Formula	Space group	Theory	Hole density of states mass [m_e]	Effective density of valence states at 300 K [per cm³]	Distance to the next valence band [eV]
ZrSn₂F₈	C2/m	r2SCAN+rVV10	2.0	7.1e+19	1.25
YHBr₃	P2/c	r2SCAN+rVV10	3.2	1.4e+20	0.00
Pd(O₂)F₂	P1̄	r2SCAN+rVV10	8.2	5.9e+20	0.15
Bi₂CdF₁₂	P1̄	r2SCAN+rVV10	20	2.3e+21	0.00
bayerite Al(OH)3	P21/c	r2SCAN+rVV10	14	1.3e+21	0.00
ErPSe4	P-1	r2SCAN+rVV10	2.7	1.1e+20	0.07
Zn(HSeO₃)₂·2H₂O	P2₁/c	r2SCAN+rVV10	16	1.6e+21	0.00
TiSnO₃	P2₁/m	r2SCAN+rVV10	2.1	7.6e+19	0.90
SnGe2As3	C2/m	r2SCAN+rVV10	0.92	2.2e+19	0.37
WNBr₃	P1̄	r2SCAN+rVV10	6.1	3.8e+20	0.00
C₅H₄N₂O₄Zn	P2₁/c	r2SCAN+rVV10	7.4	5e+20	0.00